First-principles data

* Ni2AuSe4 (#2): r2SCAN meta-GGA Ni–Se nearest-neighbor distance 2.30 Å, Au–Se nearest-neighbor distance 2.53 Å